Computed values

D019 Al$_{3}$La, (0001) facet, Al3La-terminated, with Al3La beneath by DFT-r2SCAN → work function Φ 3.35 eV
tetragonal Fe$_{4}$NbSn$_{2}$Ti (space group P4/mmm, no. 123), (112) facet by DFT-r2SCAN → work function Φ 4.49 eV
tetragonal Au$_{2}$CaSi$_{2}$ (space group I4/mmm, no. 139), (100) facet, 8.6 Å slab by DFT-r2SCAN → work function Φ 4.21 eV
rhombohedral PdSe$_{2}$Sn (space group R$\bar{3}$m, no. 166), (11$\bar{2}$0) facet, 5.9 Å slab by SCAN+rVV10 → work function Φ 4.74 eV
monoclinic Fe$_{3}$Pd$_{8}$ (space group C2/m, no. 12), (20$\bar{5}$) facet by DFT-r2SCAN → work function Φ 4.66 eV
cubic ordered Ba$_{0.5}$Sr$_{0.5}$Mg (space group Fm$\bar{3}$m, no. 225), (111) facet, Ba-terminated, with Mg beneath by DFT-r2SCAN → work function Φ 2.15 eV
monoclinic CuPd$_{4}$Sn (space group C2/m, no. 12), (100) facet, 9.0 Å slab by BEEF-vdW → work function Φ 5.00 eV
orthorhombic Mn$_{3}$Nb$_{3}$Si$_{2}$Zn (space group Pnma, no. 62), (021) facet by DFT-r2SCAN → work function Φ 3.82 eV
tetragonal HgMg$_{2}$ (space group P4/nmm, no. 129), (110) facet by DFT-r2SCAN → work function Φ 3.85 eV
CaHgSn, (10$\bar{1}$0)-oriented slab, thickness ≈ 8 Å, Au substituted for the outermost Hg by PBEsol+D3(BJ) → work function Φ 4.44 eV
monoclinic CFeMn$_{2}$ (space group P2$_{1}$/c, no. 14), (101) facet by DFT-r2SCAN → work function Φ 4.17 eV
tetragonal Hg$_{2}$Mg (space group I4/mmm, no. 139), (101) facet, Hg-terminated, with Mg beneath by DFT-r2SCAN → work function Φ 4.18 eV
ScMoB2 (space group Amm2), (010) surface, 8.1 Å film by DFT-PBEsol → work function Φ 3.60 eV
tetragonal FeMnMo (space group P4$_{1}$22, no. 91), (100) facet by DFT-r2SCAN → work function Φ 4.20 eV
LaRh2Ge2 (space group I4/mmm), (001) surface, ending in Ge over 2 Rh by DFT-r2SCAN → work function Φ 4.58 eV
orthorhombic Dy$_{2}$NiSn$_{6}$ (space group Cmmm, no. 65), (110) facet, Sn-terminated, with Dy beneath by DFT-r2SCAN → work function Φ 4.10 eV